crystal, space group, theory, "abs. cross section per particle volume (small sphere in water, 400–700 nm) [μm²/μm³]", "abs. cross section per particle volume (small sphere in water, 700–1350 nm) [μm²/μm³]"
ordered Ba₀.₅Sr₀.₅Pt, P6̄m2, r2SCAN, 16, 8.5
Ti₂ZnZr, P4/mmm, r2SCAN, 14, 4.3